Crystal & Space group & Case & Theory & Remark & Result \\
\hline
copper aluminum titanium sulfide CuAlTiS$_{4}$ & Imma, No. 74 & - & DFT (r2SCAN) & - & real part ε$_{1}$ of the complex permittivity for 633 nm light 4.2; dielectric loss factor ε″ at 633 nm wavelength 8.9 \\
Ca2Ir2Si2C & C2/m & - & DFT (r2SCAN) & - & unscreened Drude plasma frequency ħω_p 2.96 eV; minimum unscreened ħω_p over polarizations 2.01 eV; lowest plasmon energy 16.98 eV; absorptance averaged over the solar spectrum in the opaque limit 53 %; visible light transmission (VLT) through a 10 nm film 35 %; hyperbolic spectral bandwidth Δ(ħω) 0.00 eV \\
intermetallic ScZr$_{2}$Bi & Cmcm, No. 63 & - & DFT (r2SCAN) & - & formation energy from the elements -0.46 eV atom⁻¹ \\
InGaZnO4 & P2/m & Li on Zn's site next to a vacancy of Ga, an ordered alloy & hybrid DFT (HSE06) & the host may rearrange around Li_Zn–v_Ga(+2); the host may rearrange around Li_Zn–v_Ga(+1); Li_Zn–v_Ga can rearrange into a lower defect & (2+/1+) level relative to the valence band maximum 0.62 eV; (2+/1+) level's depth below the conduction band minimum 2.36 eV \\